* TaNb₄N₅ (tantalum niobium nitride) in No. 166: PET-OMat-S (machine-learned potential) cell volume V (hexagonal axes) 331.0 Å³, number of formula units Z 3, volume per atom 11.03 Å³